| formula | space group | theory | result |
|---|---|---|---|
| hexagonal CsBaCO3F | P-6m2, no. 187 | PBEsol | frequency of the lowest Γ-point optical mode (negative values denote imaginary frequencies) 65.62 cm⁻¹; mean electronic dielectric constant ε∞ 2.596; n∞ (orientational average) 1.611; extraordinary minus ordinary refractive index -0.110 |
| orthorhombic La2In2O2Se3S | Pmc21, no. 26 | r2SCAN+D3(BJ) | frequency of the lowest Γ-point optical mode (negative values denote imaginary frequencies) -37.06 cm⁻¹; mean electronic dielectric constant ε∞ 7.301; n∞ (orientational average) 2.702 |